At the r2SCAN level, a monoclinic yttrium scandium oxide YSc3O(001) slab (P21/c, No. 14) (terminated by 0.5 Y (out of YSc), with Y0.5Sc (out of YSc), Sc2O, Sc2O, YSc, YSc and Sc2O beneath) shows a work function of 3.12 eV.
According to r2SCAN, hexagonal Ge2K3LuO7 (P63/mmc, No. 194) has an electrons per atom (filled shells, K 3p) of 6.0, a band centre from the valence band top (filled shells, K 3p) of -11.99 eV, an electrons per atom (filled shells, Lu 5d) of 1.3, a band centre from the valence band top (filled shells, Lu 5d) of -2.34 eV, an electrons per atom (filled shells, Lu 4f) of 14 and a band centre from the valence band top (filled shells, Lu 4f) of -1.20 eV.
At the HSE06 level, a random solid solution of BaxCa1−xMoO4 (x = 0.25) (I41/a, No. 88) shows a computed band gap with spin-orbit coupling of 5.04 eV and a computed gap bowing of 0.12 eV.
At the r2SCAN level, Hf6MoAl (I4/mmm) shows an elastic constant (C11) of 187 GPa, an elastic constant (C12) of 85.4 GPa, an elastic constant (C13) of 99.0 GPa, an elastic constant (C33) of 155 GPa, an elastic constant (C44) of 84.9 GPa and an elastic constant (C66) of 60.3 GPa.